Simulation summary

[r2SCAN + spin-orbit coupling] GeAs2O7 in No. 2, p-type carriers (remark: The holes are so heavy that they may hop rather than move in bands, which the calculation assumes): highest power factor normalised by the relaxation time at room temperature = 7.3 ×10¹⁰ W/(m K² s), highest power factor normalised by the relaxation time at 600 K = 13 ×10¹⁰ W/(m K² s), highest power factor normalised by the relaxation time at 900 K = 14 ×10¹⁰ W/(m K² s)
[r2SCAN] Sr2Hf3O8 in C2/m: κ_ph,a (300 K, r2SCAN BTE) = 5.44 W/m-K, component of the lattice thermal conductivity tensor along b at room temperature (DFT-r2SCAN, BTE) = 7.30 W/m-K, lattice contribution to the c-axis thermal conductivity at room temperature from Boltzmann transport theory at the r2SCAN level = 8.52 W/m-K, phonon mean free path at 50% cumulative lattice thermal conductivity at room temperature (BTE, r2SCAN) = 72.8 nm, isotopically pure average lattice thermal conductivity at room temperature (r2SCAN, BTE) = 7.04 W/m-K, r2SCAN BTE 4ph share of heat-carrying phonon scattering at room temperature = 3.0 %
[r2SCAN+rVV10] PdSnSe3 in No. 12, at 600 K: lattice heat conductivity = 2.3 W/m-K, isotope-pure lattice thermal conductivity (LTC) = 2.4 W/m-K, lattice thermal conductivity κ_L for 100 nm grains = 2.0 W/m-K, lattice contribution to the thermal diffusivity = 1.5 mm²/s, C_V per unit volume = 1.55 MJ/(m³ K), heat-capacity-weighted anharmonic phonon linewidth as a percentage of frequency = 2.8
[r2SCAN+rVV10] CuMnFeTe3 in No. 11: bulk modulus B_0 = 26 GPa
[r2SCAN+U] Ba3Fe2TiO9 in No. 186, at 300 K: median heat-carrier MFP = 28 nm, v_median of heat-carrying phonons = 3.0 km/s, median τ_ph (heat carriers) = 6.6 ps
[r2SCAN+U] Mg7NiMn6O14 in No. 148: modulus of elasticity in shear = 98 GPa, tensile modulus = 245 GPa
[LC-ωPBE] wurtz-stannite Ag2CdGeS4, substitutional Re impurity at the Ge site, 1 in 4 (remark: doubtful): computed largest energy gap near the Fermi level = 6.136 eV [measured: undoped Ag2CdGeS4 (orthorhombic): band gap 2.32 eV]
[HSE06] C24H28B2CaN16O2 in P-1, (1-11) surface, ending in H (out of CH2) over CN (out of C2H2N), H, C2H2N, CH2 (out of C2H2N), H, C2N, H, CH (out of CH2) and HO, from the bulk band edges: VBM depth below vacuum = 7.1 eV
[r2SCAN+rVV10] PaHTeBr in No. 160: number of electrons in occupied 5s states per Te atom = 1.7, occupied Te 5s band centre relative to E_F = -11.08 eV, number of electrons in occupied 5p states per Te atom = 4.1, occupied Te 5p band centre relative to E_F = -2.55 eV, number of electrons in occupied 4p states per Br atom = 5.1, occupied Br 4p band centre relative to E_F = -5.16 eV
[r2SCAN] RbKCl2F12 in No. 148, +2% biaxial strain in the (11-20) plane (remark: doubtful: two programs disagree under PBEsol): conduction-band effective mass = 4.03 mₑ
[HSE06] GeS2F12 in No. 58: computed minimum vertical gap between the valence and conduction bands = 7.25 eV, computed band gap with SOC = 7.23 eV
[r2SCAN+rVV10] CuGeAsS in R3m: net magnetization = 0.0 Bohr magnetons per atom
[BEEF-vdW] Ta3W2CN4 in No. 156: enthalpy of formation = -0.6 eV per atom
[HSE06 + spin-orbit coupling] BaTeS3 in No. 62, electron carriers: Seebeck coefficient (1e+18 cm⁻³ doping, 900 K) = -712 μV K⁻¹, Seebeck coefficient (1e+19 cm⁻³ doping, 900 K) = -514 μV K⁻¹, Seebeck coefficient (1e+20 cm⁻³ doping, 900 K) = -316 μV K⁻¹, Seebeck coefficient (1e+21 cm⁻³ doping, 900 K) = -132 μV K⁻¹
[HSE06] B in place of Si at the interface of C49-TiSi2(021) on Si(110), 1.19×10¹⁴ per cm² (remark: an idealized interface; the same calculation in r2SCAN failed its lab check): change in n-type Schottky barrier height (doped − undoped) = 0.35 eV
[r2SCAN] Ca3In2O6 in No. 26: maximum TSM electromechanical coupling k² = 2.1 %, maximum e_31,f = 0.51 C/m2, maximum thin-film energy harvesting figure of merit = 1.5 GPa
[r2SCAN] VMo2Cr3 in No. 65: imaginary part of the dielectric constant due to interband transitions at 3 eV = 30, imaginary part of the dielectric constant due to interband transitions at 5 eV = 13
[r2SCAN+rVV10] TiSeS in No. 11: unscreened plasma frequency = 0.93 eV, RMS Fermi velocity = 3.00 ×10⁵ m/s, ρ_0 × λ = 199 ×10⁻¹⁶ Ω m², ω_p,min = 0.35 eV, ω_p,max = 1.18 eV, ρλ product along the best axis = 142 ×10⁻¹⁶ Ω m²
[r2SCAN+rVV10] Ac4SbBr5 in No. 12: net magnetization = 0.0 Bohr magnetons per atom
[PBEsol] Fe4Pd3Ni in No. 139, +0.8% biaxial strain in the (001) plane: near-Fermi-level density of states (DOS, window half-width ≈ 0.2 eV) = 0.661 states/eV per atom, spin polarization near the Fermi level = -56.99 %, largest single-site spin moment (m_max) = 2.828 μ_B, strain energy per atom = 1.371 meV atom⁻¹, average of the two in-plane principal stresses (tension taken as positive) = 2.304 GPa
[LDA] La2Zn6Ge3 in No. 189, substitutional Al impurity at the Zn site (7-fold site), 1 in 18: near-Fermi-level density of states (DOS, window half-width ≈ 0.4 eV) = 0.220 states/eV per atom
[r2SCAN] Y8C3NS4 in No. 166: stiffness matrix element C11 = 223 GPa, stiffness matrix element C12 = 62.3 GPa, stiffness matrix element C13 = 62.4 GPa, stiffness matrix element C33 = 216 GPa, stiffness matrix element C44 = 89.9 GPa, stiffness matrix element C14 = -14.0 GPa
[HSE06 + spin-orbit coupling] GaAs0.0625P0.3125Sb0.625/AlP on In0.019Ga0.981As(110): conduction-band offset (AlP minus GaAs0.0625P0.3125Sb0.625) = -0.158 eV, valence-band offset (GaAs0.0625P0.3125Sb0.625 minus AlP) = 1.57 eV, computed band gap E_g of GaAs0.0625P0.3125Sb0.625 = 0.625 eV, computed band gap E_g of AlP = 2.04 eV
[r2SCAN+U] FeSO3 in R-3: Curie–Weiss temperature = -6.3 K
[r2SCAN + spin-orbit coupling] Cd(CH4N2S)2(SCN)2·2H2O in No. 2, electron carriers: highest power factor normalised by the relaxation time at room temperature = 13 ×10¹⁰ W/(m K² s), highest power factor normalised by the relaxation time at 600 K = 17 ×10¹⁰ W/(m K² s), highest power factor normalised by the relaxation time at 900 K = 16 ×10¹⁰ W/(m K² s)
[r2SCAN] FrSb(AsO4)2 in No. 147: mean atoms-in-molecules (AIM) basin volume for Fr = 42.9 Å3, mean atoms-in-molecules (AIM) basin volume for Sb = 8.7 Å3, mean atoms-in-molecules (AIM) basin volume for As = 8.0 Å3, mean atoms-in-molecules (AIM) basin volume for O = 16.5 Å3
[r2SCAN+rVV10] Na2Y2NpSe6 in No. 12: VB1–VB2 splitting in the spin channel of the VBM = 0.00 eV
[r2SCAN+rVV10] K2Ca(SeO3)2 in No. 166: bulk modulus B_0 = 48 GPa
[r2SCAN] La2Ni2Sb in No. 127: La 5d partial density of states at the Fermi level per eV per La atom = 0.76, La 4f partial density of states at the Fermi level per eV per La atom = 0.096, Ni 3d partial density of states at the Fermi level per eV per Ni atom = 0.52, Sb 5s partial density of states at the Fermi level per eV per Sb atom = 0.014, Sb 5p partial density of states at the Fermi level per eV per Sb atom = 0.31
[r2SCAN+rVV10] LiPdCl4 in No. 14: in-plane electron effective mass = 8.8 mₑ, density of states effective mass for electrons = 11 mₑ, effective density of states in the conduction band at room temperature = 9.6e+20 cm⁻³, energy difference from the first conduction band to the next with the same spin = 0.00 eV, hole eff. mass = 20 mₑ, effective hole mass in the layer plane = 16 mₑ
[HSE06 + spin-orbit coupling] BiSe2 in No. 12, electron carriers: highest power factor normalised by the relaxation time at room temperature = 8.2 ×10¹⁰ W/(m K² s), highest power factor normalised by the relaxation time at 600 K = 20 ×10¹⁰ W/(m K² s), highest power factor normalised by the relaxation time at 900 K = 30 ×10¹⁰ W/(m K² s)
[PBEsol+DMFT] LiNiH3 in Pm-3m: maximum dynamically screened moment of a d shell in the paramagnetic state = 0.047 μ_B, maximum instantaneous local moment of a d shell = 0.955 μ_B, QP mass enhancement = 1.192